According to r2SCAN, MnAu2Zn (space group Fm-3m) has a net moment of 1.07 μB/atom. Experiment gives MnAu2Zn (B2, Pm-3m) a saturation moment per atom of 1.15 μB.
According to r2SCAN, Eu2BN2I (space group P21/m) has an energy of formation of -1.48 eV/atom.
At the HSE06 level, SnVTe4 (space group P-6m2) shows a density of states within about 0.2 eV of the Fermi level of 0.396 states/eV per atom, a spin polarisation near the Fermi level of 13.41 % and a largest spin moment on one atom of 1.555 μB.
At the r2SCAN level, Li2TiF6 (space group P42/mnm) shows an electron Frohlich coupling of 20.2, a hole Frohlich coupling of 8.11 and a mean longitudinal polar phonon of 75 meV.
According to r2SCAN, YNi4Zn (space group F-43m) has an electrons per atom (filled shells, Y 4d) of 2.7, a band centre from the Fermi level (filled shells, Y 4d) of -2.74 eV, an electrons per atom (filled shells, Ni 3d) of 8.9, a band centre from the Fermi level (filled shells, Ni 3d) of -1.81 eV, an electrons per atom (filled shells, Zn 3d) of 10 and a band centre from the Fermi level (filled shells, Zn 3d) of -7.32 eV.
At the r2SCAN level, ZrTiRh4Zn2 (space group P4/mmm) shows a states at the Fermi level per eV per atom of its element (Zr 4d) of 0.19, a states at the Fermi level per eV per atom of its element (Ti 3d) of 0.28, a states at the Fermi level per eV per atom of its element (Rh 4d) of 0.12 and a states at the Fermi level per eV per atom of its element (Zn 3d) of 0.003.
At the r2SCAN level, Ti4VSe8 (space group C2/m) shows a volume of 21.0 Å³/atom.
At the r²SCAN+SOC level, mobile electrons in Ga2GeO4 (space group Ama2) shows a Seebeck coefficient at 600 K (doping 1e+18 per cm³) of -752 μV/K, a Seebeck coefficient at 600 K (doping 1e+19 per cm³) of -554 μV/K, a Seebeck coefficient at 600 K (doping 1e+20 per cm³) of -359 μV/K and a Seebeck coefficient at 600 K (doping 1e+21 per cm³) of -184 μV/K.
According to r2SCAN, NbPdPt (space group Pmmm) has an energy of formation of -0.62 eV/atom.
At the r2SCAN level, recoil-free γ-ray resonance absorption by ruthenium-99 in PdGeRuO6 (space group P42nm) shows an isomer shift against Ru metal (Ru) of -0.17 mm/s, a quadrupole coupling (Ru) of 1.17 mm/s, a field gradient Vzz (Ru) of 15.1 ×10²¹ V/m² and a field gradient's asymmetry (Ru) of 0.09.
According to r2SCAN, non-crystalline Hf0.65Y0.35O1.82 (remark: a learned potential made the glass) has a static dielectric constant of 18.6.
According to r2SCAN, RhAsS (space group P213) (at 600 K) has a cubic forces at classical thermal displacements percent of harmonic of 16, a four phonon percent of heat carrying phonons scattering of 4 and a tunnelling percent of conductivity of 1.